First-principles data

Y4GeP3 [No. 221] | r2SCAN | average QTAIM charge of Y 1.80 e | average QTAIM charge of Ge -1.68 e | average QTAIM charge of P -1.84 e
orthorhombic VPO4 [No. 63] | r2SCAN+U | average QTAIM charge of V 2.04 e | average QTAIM charge of P 3.89 e | average QTAIM charge of O -1.48 e